Calculated properties

MgZrN2 (P3m1) | rSCAN | electron effective mass 0.83 m_0
bixbyite In2O3 (Ia-3) | HSE | calculated energy gap 2.59 eV; vs experimental value: band gap = 2.8 eV (indirect)
Na3Ag2SbO6 (C2/m), 121Sb Mössbauer parameters | r²SCAN | δ_IS (Sb, rel. to InSb) 7.29 mm/s | eQV_zz(Sb) -3.82 mm/s | electric field gradient V_zz at Sb 8.70 ×10²¹ V/m² | (V_xx − V_yy)/V_zz at the Sb site 0.19
C9H5N (P-1), at 1 GPa | GW (G0W0@r²SCAN) | calculated direct gap E_g,dir 5.118 eV